Calculated properties

According to r2SCAN+rVV10, Ta2O5 (100) on Gd3GaO6 (110) has a separation work of 1.14 J/m2, a shortest film–substrate distance of 2.02 angstrom and a dipole potential step across the interface of 1.44 eV.
According to r2SCAN+rVV10, Fm-3m Pt(111) on P-3m1 PtTe2(0001) has a separation work of 1.89 J/m2, a shortest film–substrate distance of 2.53 angstrom and a contact potential of 1.30 eV.
At the r2SCAN+rVV10 level, Fm-3m MgO(100) on F-43m TiCoSb(110), fit 2 shows a separation work of 0.796 J/m2, a shortest film–substrate distance of 2.09 angstrom and a dipole potential step across the interface of -1.77 eV.
According to r2SCAN+rVV10, P4/nmm BaHBr(101) on P63/mmc WSe2(0001) has a separation work of 0.207 J/m2, a shortest film–substrate distance of 3.33 angstrom and a dipole potential step across the interface of 0.191 eV.
At the r2SCAN+rVV10 level, Sb (0001) on SnNb2O6 (001) (remark: this method failed a lab check: work of separation) shows a separation work of 0.27 J/m2.
At the r2SCAN+rVV10 level, CaO (100) on Ba3W2O9 (11-20) shows a separation work of 0.543 J/m2, a shortest film–substrate distance of 2.59 angstrom and a dipole potential step across the interface of 0.787 eV.
According to r2SCAN+rVV10, Au (111) on BaAu2O4 (110) (remark: this method failed a lab check: work of separation) has a separation work of 1.17 J/m2.
According to r2SCAN+rVV10, LiTaO3 (10−10) with a Sn (100) overlayer (remark: this method failed a lab check: a work of adhesion's change between two substrates) has an ideal work of separation (W_sep) of 0.44 J/m2, a work of adhesion (lesser of the work of separation and twice the metal surface energy) of 0.44 J/m2 and a contact angle (CA) of 105 deg.
At the r2SCAN+rVV10 level, V (100) on AlN (10-10) (remark: this method failed a lab check: work of separation) shows a separation work of 2.79 J/m2.
According to r2SCAN+rVV10, V (100) on CaS (100) (remark: this method failed a lab check: work of separation) has a separation work of 1.15 J/m2.
According to r2SCAN+rVV10, Li (100) on body-centered cubic W (110), lattice match 3 has a separation work of 2.39 J/m2, a shortest film–substrate distance of 2.74 angstrom and a contact potential of -1.89 eV.
According to r2SCAN+rVV10, Pm-3m MgAg(110) on F-43m SiGe(110) (remark: this method failed a lab check: work of separation) has a separation work of 2.00 J/m2.
According to r2SCAN+rVV10, TaC (100) on AgCd2GaS4 (100) (remark: this method failed a lab check: work of separation) has a separation work of 0.81 J/m2.
According to r2SCAN+rVV10, hexagonal ZnS (0001)A [4H polytype] on GeSb2Te4 (0001) has a separation work of 0.20 J/m2, a shortest film–substrate distance of 2.52 angstrom and a dipole potential step across the interface of 0.36 eV.
According to r2SCAN+rVV10, P4/nmm WO3(001) on I4/mmm Ca2ZnN2(001) has a separation work of 0.914 J/m2, a shortest film–substrate distance of 2.29 angstrom and a dipole potential step across the interface of 4.22 eV.
At the r2SCAN+rVV10 level, I4/mmm NbPd3(001) on Fm-3m TiN(100) shows a separation work of 2.43 J/m2, a shortest film–substrate distance of 2.16 angstrom and a contact potential of 1.95 eV.
According to r2SCAN+rVV10, RbHoS2 (10-14) on InP (110) has a separation work of 0.634 J/m2, a shortest film–substrate distance of 2.62 angstrom and a dipole potential step across the interface of -1.32 eV.
According to r2SCAN+rVV10, P63/mmc Nb4AlC3(0001) on P-4m2 InGaP2(112) [zincblende (110)] (remark: this method failed a lab check: work of separation) has a separation work of 3.10 J/m2.
According to r2SCAN+rVV10, P63/mcm Ti5Si3(10-10) on P4/nmm HfSiS(001) has a separation work of 2.69 J/m2, a shortest film–substrate distance of 2.46 angstrom and a contact potential of -0.93 eV.
According to r2SCAN+rVV10, P42/nmc ZrO2(101) on P-3m1 PtS2(0001) has a separation work of 0.633 J/m2, a shortest film–substrate distance of 2.87 angstrom and a dipole potential step across the interface of 0.470 eV.
At the r2SCAN+rVV10 level, RuSi (100) on hexagonal GaN (10-10) shows a separation work of 1.97 J/m2, a shortest film–substrate distance of 1.85 angstrom and a dipole potential step across the interface of -0.07 eV.
At the r2SCAN+rVV10 level, hexagonal CuI (11-20) on monoclinic BiVO4 (010) shows a separation work of 0.463 J/m2, a shortest film–substrate distance of 1.95 angstrom and a dipole potential step across the interface of -0.292 eV.
At the r2SCAN+rVV10 level, Ag2SO4 (011) on NaYS2 (10-14) shows a separation work of 0.950 J/m2, a shortest film–substrate distance of 2.23 angstrom and a dipole potential step across the interface of 0.863 eV.
According to r2SCAN+rVV10, Pd2Si (10-10) on SiC (110) [F-43m] (remark: this method failed a lab check: work of separation) has a separation work of 2.83 J/m2.